* RuO2(110) grown on ZrSiO4(100): r²SCAN+rVV10 (remark: this method failed a lab check: work of separation) ideal work of separation 0.86 J/m^2
* Pm-3m Sr3BiN(110) on Cmc21 BaZnF4(010): r²SCAN+rVV10 ideal work of separation 0.702 J/m^2, shortest interatomic distance across the interface 2.41 Å, dipole potential step across the interface -0.832 eV
* Ti2AlC(0001) grown on cubic TaN(100): r²SCAN+rVV10 ideal work of separation 3.96 J/m^2, shortest interatomic distance across the interface 2.08 Å, contact potential 1.72 eV
* LiI(111) grown on YOF(0001): r²SCAN+rVV10 ideal work of separation 0.362 J/m^2, shortest interatomic distance across the interface 1.86 Å, dipole potential step across the interface 0.677 eV
* PbTe(100) grown on InGaSb2(100) [zincblende (110)]: r²SCAN+rVV10 ideal work of separation 0.369 J/m^2, shortest interatomic distance across the interface 2.84 Å, dipole potential step across the interface -0.485 eV
* I-43d Y2C3(110) on Ia-3 Mg3P2(110): r²SCAN+rVV10 (remark: this method failed a lab check: work of separation) ideal work of separation 1.64 J/m^2
* NdScO3(001) grown on AlInP2(112) [zincblende (110)], fit 4: r²SCAN+rVV10 ideal work of separation 1.71 J/m^2, shortest interatomic distance across the interface 1.78 Å, dipole potential step across the interface -1.47 eV
* Sc2Se3(001) grown on Y2SiO5(20-1): r²SCAN+rVV10 ideal work of separation 1.05 J/m^2, shortest interatomic distance across the interface 1.97 Å, dipole potential step across the interface 1.06 eV
* P213 CoSi(110) on Fm-3m PbS(100), fit 2: r²SCAN+rVV10 (remark: this method failed a lab check: work of separation) ideal work of separation 0.929 J/m^2
* P63/mmc Zr(10-11) on I4/mmm Gd2BiO2(101), fit 3: r²SCAN+rVV10 ideal work of separation 2.27 J/m^2, shortest interatomic distance across the interface 2.08 Å, contact potential 0.279 eV
* ZrMo2(111) grown on MgB2(0001): r²SCAN+rVV10 ideal work of separation 7.54 J/m^2, shortest interatomic distance across the interface 2.38 Å, contact potential -2.42 eV
* WS2(0001) grown on Xe(111), fit 2: r²SCAN+rVV10 ideal work of separation 0.174 J/m^2, shortest interatomic distance across the interface 3.84 Å, dipole potential step across the interface 0.0911 eV
* BaPbO3(121) grown on cubic ZrO2(110): r²SCAN+rVV10 ideal work of separation 2.14 J/m^2, shortest interatomic distance across the interface 1.98 Å, dipole potential step across the interface 0.643 eV
* CaTiO3(001) grown on CuGaS2(110), fit 2: r²SCAN+rVV10 ideal work of separation 1.03 J/m^2, shortest interatomic distance across the interface 1.89 Å, dipole potential step across the interface -1.35 eV
* Sn(100)/matlockite-structured BiOCl(001) stack: r²SCAN+rVV10 (remark: this method failed its lab check) ideal work of separation 0.31 J/m^2, work of adhesion (limited to the metal's work of cohesion) 0.31 J/m^2, contact angle θ 118 degrees
* KYS2(0001) grown on GaAs(111)B, fit 2: r²SCAN+rVV10 ideal work of separation 0.699 J/m^2, shortest interatomic distance across the interface 2.36 Å, dipole potential step across the interface -3.88 eV
* rhombohedral Al2O3(11-23) grown on RbO(013), fit 3: r²SCAN+rVV10 ideal work of separation 1.32 J/m^2, shortest interatomic distance across the interface 1.75 Å, dipole potential step across the interface 2.54 eV
* α-W(111) grown on Sb(0001): r²SCAN+rVV10 ideal work of separation 2.76 J/m^2, shortest interatomic distance across the interface 2.75 Å, contact potential 0.0508 eV
* Co2Si(101) grown on NiSb2(110): r²SCAN+rVV10 ideal work of separation 2.84 J/m^2, shortest interatomic distance across the interface 2.31 Å, contact potential 0.259 eV
* Fm-3m TiC(100) on P63/mmc Be(0001): r²SCAN+rVV10 ideal work of separation 2.46 J/m^2, shortest interatomic distance across the interface 1.79 Å, contact potential -0.757 eV
* Dy(0001) grown on Ti3Al(0001): r²SCAN+rVV10 ideal work of separation 3.02 J/m^2, shortest interatomic distance across the interface 2.88 Å, contact potential -1.10 eV
* KYS2(10-14) grown on tetragonal BaTiO3(210), fit 4: r²SCAN+rVV10 ideal work of separation 0.882 J/m^2, shortest interatomic distance across the interface 2.27 Å, dipole potential step across the interface 0.542 eV
* TbZn(110) grown on RbSmO2(10-14): r²SCAN+rVV10 (remark: this method failed a lab check: work of separation) ideal work of separation 1.14 J/m^2
* P-3m1 BaMg2Bi2(10-11) on C2/m As2Te3(001): r²SCAN+rVV10 ideal work of separation 0.52 J/m^2, shortest interatomic distance across the interface 2.92 Å